Computed values

Formula, Space group, Method, Result
TiCo6As4, P-6m2, r2SCAN meta-GGA, mean Bader charge (Ti) 1.45 e; mean Bader charge (Co) 0.10 e; mean Bader charge (As) -0.52 e
monoclinic intermetallic Pd₅Sn₇, "C2, #5", r2SCAN meta-GGA, mean Bader charge (Pd) -0.66 e; mean Bader charge (Sn) 0.47 e
monoclinic intermetallic Ba₈PdPt₂Au, "P2/m, #10", r2SCAN meta-GGA, mean Bader charge (Ba) 0.92 e; mean Bader charge (Pd) -1.79 e; mean Bader charge (Pt) -1.94 e; mean Bader charge (Au) -1.72 e
tetragonal calcium magnesium germanide (CaMg₂Ge), "P4/nmm, #129", r2SCAN meta-GGA, mean Bader charge (Ca) 1.34 e; mean Bader charge (Mg) 0.80 e; mean Bader charge (Ge) -2.93 e
monoclinic C₈H₅F, "P2₁/c, #14", r2SCAN+rVV10, mean Bader charge (C) 0.02 e; mean Bader charge (F) -0.70 e
CdNpTiO6, P-31c, r2SCAN+U, mean Bader charge (Cd) 1.44 e; mean Bader charge (Np) 2.82 e; mean Bader charge (Ti) 2.35 e; mean Bader charge (O) -1.10 e
Mg6Al7, R-3m, r2SCAN meta-GGA, mean Bader charge (Mg) 1.34 e; mean Bader charge (Al) -1.10 e
orthorhombic yttrium selenide (Y₂Se₅), "Cmcm, #63", r2SCAN+rVV10, mean Bader charge (Y) 1.92 e; mean Bader charge (Se) -0.77 e